Calculated properties

Q: What does r2SCAN give for orthorhombic potassium manganese oxide KMnO2 [Pmc21]?
A: The volume of the conventional unit cell (16 atoms) is 224.3 Å³ and the volume per atom is 14.02 Å³.

Q: What does PBE give for cubic indium monotelluride [Fm-3m]?
A: The unit cell volume is 251.4 Å³ and the number of formula units Z is 4.

Q: What does PBEsol give for monoclinic antimony arsenide [P21/m]?
A: The unit cell volume (4 atoms) is 104.3 Å³.

Q: What does r2SCAN give for tetragonal ScSi2O6 [I4/mcm]?
A: The unit-cell volume is 368.3 Å³, the number of atoms in the cell is 36 and the volume per atom is 10.23 Å³.

Task: estimate the r2SCAN result for tetragonal iron platinum nitride Fe7PtN2 [P4/mmm].
Answer: unit cell volume 111.4 Å³ and number of atoms in the cell 10

Task: estimate the SevenNet-l3i5 (machine-learned potential) result for rhombohedral lithium tantalum niobium oxide Li2TaNbO6 [R3].
Answer: volume of the unit cell (hexagonal axes) 330.4 Å³ and number of atoms in the cell 30

Q: What does r2SCAN+rVV10 give for Mg3MnTe4 [Pmn21]?
A: The unit cell volume is 526.4 Å³ and the number of atoms in the cell is 16.

Q: What does rVV10 give for C4H4N6Te5 [P21/c]?
A: The unit-cell volume (76 atoms) is 1405 Å³ and the volume per atom is 18.49 Å³.

Q: What does PET-OMAD-S (machine-learned potential) give for tetragonal Nb3TiCN3 [P4mm]?
A: The unit-cell volume (Z = 1) is 83.23 Å³.

Task: estimate the PET-MAD-S 1.6 (machine-learned potential) result for tetragonal beryllium cadmium oxide BeCdO2 [I-42d].
Answer: cell volume V 165.6 Å³ and number of formula units Z 4

Q: What does HSEsol give for rhombohedral tin carbide Sn3C [R-3m]?
A: The cell volume V (hexagonal axes) is 528.4 Å³, the number of atoms in the cell is 24 and the volume per atom is 22.02 Å³.

Task: estimate the r2SCAN+U result for monoclinic CaPuO2Br [P21/m].
Answer: volume of the conventional unit cell (Z = 2) 215.6 Å³

Q: What does PBEsol give for monoclinic Sn6Se2TeS3 [C2]?
A: The conventional cell volume is 616.9 Å³, the number of formula units Z is 2 and the volume per atom is 25.70 Å³.

Task: estimate the HSE06 result for W10O29 [P2/m] (remark: doubtful: the cell isn't fully relaxed).
Answer: cell volume V (Z = 2) 1071 Å³

Task: estimate the PBEsol result for tetragonal intermetallic Sn2Al5 [I4/mmm].
Answer: unit-cell volume 272.9 Å³ and number of atoms in the cell 14

Q: What does r2SCAN give for Mg2Sn5Te8 [P-3m1]?
A: The unit cell volume (Z = 1) is 468.9 Å³ and the volume per atom is 31.26 Å³.